Zr₂In₂MnSe₆ (#12) was studied in r2SCAN+rVV10, where its modulus of rigidity equals 23.7 GPa, its E equals 58.3 GPa, its Poisson coefficient equals 0.23, its density equals 5.41 g/cm^3, its B equals 35.4 GPa and its universal anisotropy factor A_U equals 0.58.
Within r2SCAN+U, CoEu₂BaO₅ (#71) is found to have a modulus of rigidity of 59.1 GPa, an E of 154 GPa, a Poisson coefficient of 0.30, a density of 7.46 g/cm^3, a B of 131 GPa and a universal anisotropy factor A_U of 1.1.
MgSc₂Ca (#99) was studied in r2SCAN, where its modulus of rigidity equals 20.4 GPa, its E equals 52.0 GPa, its Poisson coefficient equals 0.27, its density equals 2.30 g/cm^3, its B equals 38.2 GPa and its universal anisotropy factor A_U equals 3.2.
CsZn₄B₃O₉ (#13) was studied in r2SCAN, where its modulus of rigidity equals 27 GPa and its E equals 72 GPa.
Be2TeSe (I-42d) was studied in r2SCAN, where its modulus of rigidity equals 49 GPa and its E equals 119 GPa.
Within r2SCAN, YNiSiN (P4/nmm) is found to have a modulus of rigidity of 85.2 GPa, an E of 218 GPa, a Poisson coefficient of 0.28, a density of 5.82 g/cm^3, a B of 160 GPa and a universal anisotropy factor A_U of 0.37.
α-PbO2-type GeO2 (Pbcn) was studied in r2SCAN, where its modulus of rigidity equals 148 GPa and its E equals 375 GPa. As measured, GeO2 (amorphous, vitreous) has a shear modulus of 18.9 GPa (77 K) and a Young's modulus of 43.3 GPa (298 K).
PdBiSbO₆ (#149) was studied in r2SCAN, where its modulus of rigidity equals 64.4 GPa, its E equals 169 GPa, its Poisson coefficient equals 0.31, its density equals 7.46 g/cm^3, its B equals 145 GPa and its universal anisotropy factor A_U equals 0.50.
Ba3Ti3O6(BO3)2 (P31m) was studied in r2SCAN, where its modulus of rigidity equals 48 GPa and its E equals 128 GPa.
FeWB (#62) was studied in r2SCAN, where its modulus of rigidity equals 178 GPa and its E equals 441 GPa.
Within r2SCAN, Au₂Cu₃La (#191) is found to have a modulus of rigidity of 34.9 GPa, an E of 95.2 GPa, a Poisson coefficient of 0.36, a density of 11.2 g/cm^3, a B of 116 GPa and a universal anisotropy factor A_U of 0.10.
Within r2SCAN+U, VMg₂O₃ (#164) is found to have a modulus of rigidity of 125 GPa, an E of 303 GPa, a Poisson coefficient of 0.21, a density of 4.28 g/cm^3, a B of 172 GPa and a universal anisotropy factor A_U of 0.03.